| Compound | Symmetry | Method | Result |
|---|---|---|---|
| MgZnF4 | Pnc2 | r2SCAN | unsigned quadrupole coupling constant (QCC) of Zn 3.96 MHz; highest NQR transition frequency for Zn 1.17 MHz |
| RuMgCa4 | #15 | r2SCAN | unsigned quadrupole coupling constant (QCC) of Ru 69.0 MHz; highest NQR transition frequency for Ru 20.0 MHz |
| InRhHfMg | #99 | r2SCAN | unsigned quadrupole coupling constant (QCC) of Hf 838 MHz; highest NQR transition frequency for Hf 180 MHz; principal EFG component Vzz at the Rh site -0.62 ×10²¹ V/m²; asymmetry parameter η of the Rh EFG tensor 0.00; principal EFG component Vzz at the In site -1.87 ×10²¹ V/m²; asymmetry parameter η of the In EFG tensor 0.00 |
| In3Pt2PdZr3 | #189 | r2SCAN | unsigned quadrupole coupling constant (QCC) of Pd 97.0 MHz; highest NQR transition frequency for Pd 29.1 MHz; principal EFG component Vzz at the In site 4.72 ×10²¹ V/m²; asymmetry parameter η of the In EFG tensor 0.61; unsigned quadrupole coupling constant (QCC) of In 88.1 MHz; highest NQR transition frequency for In 14.2 MHz |
| CeLiKI5 | #15 | r²SCAN+U | unsigned quadrupole coupling constant (QCC) of Li 0.016 MHz; highest NQR transition frequency for Li 0.009 MHz |
| ZnErRbTe3 | #63 | r²SCAN+rVV10 | unsigned quadrupole coupling constant (QCC) of Zn 7.76 MHz; highest NQR transition frequency for Zn 2.18 MHz |
| Al2CuPt2NiTi2 | #115 | r2SCAN | unsigned quadrupole coupling constant (QCC) of Ni 9.17 MHz; highest NQR transition frequency for Ni 4.59 MHz; principal EFG component Vzz at the Cu site -0.79 ×10²¹ V/m²; asymmetry parameter η of the Cu EFG tensor 0.00; unsigned quadrupole coupling constant (QCC) of Cu 4.21 MHz; highest NQR transition frequency for Cu 2.11 MHz |
| KGdSiSe4 | P21 | r²SCAN+rVV10 | unsigned quadrupole coupling constant (QCC) of Gd 218 MHz; highest NQR transition frequency for Gd 118 MHz; principal EFG component Vzz at the Si site -0.82 ×10²¹ V/m²; asymmetry parameter η of the Si EFG tensor 0.61 |
| MnEuI4 | #10 | r²SCAN+U+rVV10 | unsigned quadrupole coupling constant (QCC) of Mn 4.95 MHz; highest NQR transition frequency for Mn 1.40 MHz |
| Be9Nb2Hf | #166 | r2SCAN | unsigned quadrupole coupling constant (QCC) of Nb 33.2 MHz; highest NQR transition frequency for Nb 5.53 MHz |
| La2Pd2GeBi | #187 | r2SCAN | unsigned quadrupole coupling constant (QCC) of Ge 17.1 MHz; highest NQR transition frequency for Ge 2.85 MHz; principal EFG component Vzz at the Bi site -22.7 ×10²¹ V/m²; asymmetry parameter η of the Bi EFG tensor 0.00; unsigned quadrupole coupling constant (QCC) of Bi 231 MHz; highest NQR transition frequency for Bi 38.6 MHz |
| Ba2Ag3InSb4 | P-4m2 | r²SCAN+rVV10 | unsigned quadrupole coupling constant (QCC) of In 133 MHz; highest NQR transition frequency for In 22.2 MHz |
| NiMgGe2O6 | #15 | r²SCAN+U | unsigned quadrupole coupling constant (QCC) of Ni 2.95 MHz; highest NQR transition frequency for Ni 1.48 MHz; principal EFG component Vzz at the Ge site -9.79 ×10²¹ V/m²; asymmetry parameter η of the Ge EFG tensor 0.70; unsigned quadrupole coupling constant (QCC) of Ge 46.4 MHz; highest NQR transition frequency for Ge 7.42 MHz |
| KInMo2O8 | Pnma | r2SCAN | unsigned quadrupole coupling constant (QCC) of In 41.7 MHz; highest NQR transition frequency for In 6.88 MHz |
| Bi3Sr4Ba2O2 | #139 | r²SCAN+rVV10 | unsigned quadrupole coupling constant (QCC) of Sr 59.6 MHz; highest NQR transition frequency for Sr 9.84 MHz; principal EFG component Vzz at the O site -0.94 ×10²¹ V/m²; asymmetry parameter η of the O EFG tensor 0.00; unsigned quadrupole coupling constant (QCC) of O 0.583 MHz; highest NQR transition frequency for O 0.175 MHz |
| Ca2NiIr2 | Immm | r2SCAN | unsigned quadrupole coupling constant (QCC) of Ni 13.5 MHz; highest NQR transition frequency for Ni 7.78 MHz |
| LaCsSiS4 | #11 | r²SCAN+rVV10 | unsigned quadrupole coupling constant (QCC) of La 44.7 MHz; highest NQR transition frequency for La 8.63 MHz; principal EFG component Vzz at the Si site -1.18 ×10²¹ V/m²; asymmetry parameter η of the Si EFG tensor 0.26 |
| VRb2CsSe4 | #121 | r²SCAN+rVV10 | unsigned quadrupole coupling constant (QCC) of Rb 23.8 MHz; highest NQR transition frequency for Rb 12.0 MHz; principal EFG component Vzz at the V site -0.131 ×10²¹ V/m²; asymmetry parameter η of the V EFG tensor 0.00; unsigned quadrupole coupling constant (QCC) of V 0.164 MHz; highest NQR transition frequency for V 0.035 MHz |
| Co5NiMgO12 | #1 | r²SCAN+U+rVV10 | unsigned quadrupole coupling constant (QCC) of Ni 6.96 MHz; highest NQR transition frequency for Ni 3.48 MHz |
| SnBiS2Cl | #12 | r²SCAN+rVV10 | unsigned quadrupole coupling constant (QCC) of Cl 14.8 MHz; highest NQR transition frequency for Cl 7.44 MHz |
| In2Au4La | #139 | r2SCAN | unsigned quadrupole coupling constant (QCC) of In 13.6 MHz; highest NQR transition frequency for In 2.27 MHz |
| PdNiAs | #62 | r2SCAN | unsigned quadrupole coupling constant (QCC) of As 51.2 MHz; highest NQR transition frequency for As 28.2 MHz |
| LaBiOTe2 | P4/nmm | r²SCAN+rVV10 | unsigned quadrupole coupling constant (QCC) of Bi 221 MHz; highest NQR transition frequency for Bi 36.9 MHz; principal EFG component Vzz at the O site 0.197 ×10²¹ V/m²; asymmetry parameter η of the O EFG tensor 0.00; unsigned quadrupole coupling constant (QCC) of O 0.122 MHz; highest NQR transition frequency for O 0.037 MHz |
| SnAlTi2 | #123 | r2SCAN | unsigned quadrupole coupling constant (QCC) of Al 11.0 MHz; highest NQR transition frequency for Al 3.30 MHz; principal EFG component Vzz at the Sn site -13.4 ×10²¹ V/m²; asymmetry parameter η of the Sn EFG tensor 0.00 |
| TiZr4SiSb2 | #140 | r2SCAN | unsigned quadrupole coupling constant (QCC) of Sb 125 MHz; highest NQR transition frequency for Sb 33.4 MHz |
| Cu2MgSi4O12 | P-1 | r2SCAN | unsigned quadrupole coupling constant (QCC) of Mg 10.3 MHz; highest NQR transition frequency for Mg 2.74 MHz |
| Au3Rb6IBr2 | #12 | r²SCAN+rVV10 | unsigned quadrupole coupling constant (QCC) of Br 5.38 MHz; highest NQR transition frequency for Br 3.00 MHz |
| CaZrGe2O7 | C2 | r2SCAN | unsigned quadrupole coupling constant (QCC) of Zr 26.3 MHz; highest NQR transition frequency for Zr 7.28 MHz; principal EFG component Vzz at the Ge site 5.18 ×10²¹ V/m²; asymmetry parameter η of the Ge EFG tensor 0.69; unsigned quadrupole coupling constant (QCC) of Ge 24.5 MHz; highest NQR transition frequency for Ge 3.93 MHz |
| scheelite-type potassium pertechnetate | - | r2SCAN | unsigned quadrupole coupling constant (QCC) of Tc 4.88 MHz; highest NQR transition frequency for Tc 0.814 MHz; principal EFG component Vzz at the O site 3.69 ×10²¹ V/m²; asymmetry parameter η of the O EFG tensor 0.15; unsigned quadrupole coupling constant (QCC) of O 2.28 MHz; highest NQR transition frequency for O 0.681 MHz |
| Al2CuCr | #123 | r2SCAN | unsigned quadrupole coupling constant (QCC) of Cu 2.53 MHz; highest NQR transition frequency for Cu 1.27 MHz; principal EFG component Vzz at the Al site -0.02 ×10²¹ V/m² |
| NiCoLaSi2 | #119 | r2SCAN | unsigned quadrupole coupling constant (QCC) of Co 35.6 MHz; highest NQR transition frequency for Co 7.62 MHz; principal EFG component Vzz at the Ni site -2.81 ×10²¹ V/m²; asymmetry parameter η of the Ni EFG tensor 0.00; unsigned quadrupole coupling constant (QCC) of Ni 11.0 MHz; highest NQR transition frequency for Ni 5.50 MHz |
| Tl2Ta2HP7O24 | #11 | r2SCAN | unsigned quadrupole coupling constant (QCC) of H 0.210 MHz; highest NQR transition frequency for H 0.161 MHz |